With BLYP, we obtain for TlCuMnN<sub>2</sub> [P-4m2, tetragonal] a cell volume of 88.52 Å³ and a number of formula units Z of 1.
With r2SCAN+U, we obtain for CoFe<sub>2</sub>PaO<sub>6</sub> [Pc, monoclinic] a conventional cell volume of 224.6 Å³ and a number of atoms in the cell of 20.
With r²SCAN, we obtain for GeSiO<sub>4</sub> [P2, monoclinic] a volume of the conventional unit cell of 235.2 Å³ and a number of formula units Z of 3.
With r²SCAN, we obtain for Pd<sub>2</sub>AuHg [Fm-3m, cubic] a cell volume of 270.1 Å³ and a number of atoms in the cell of 16.
With MS-B86bl, we obtain for NiRhAl<sub>4</sub> [P3m1, trigonal] a volume of the unit cell (Z = 1) of 85.93 Å³ and a volume per atom of 14.32 Å³.
Calculations on perovskite CaSnO<sub>3</sub> with rigid-ion Morse (force field) yield a conventional cell volume of 246.5 Å³ and a number of formula units Z of 4.
Calculations on CePt<sub>2</sub>Au<sub>3</sub> [Imm2, orthorhombic] with r²SCAN yield a unit cell volume of 229.9 Å³, a number of formula units Z of 2 and a volume per atom of 19.16 Å³.
Calculations on V<sub>4</sub>TeSe [Imma, orthorhombic] with HSE06+D3(BJ) yield a cell volume V of 374.1 Å³ and a number of atoms in the cell of 24.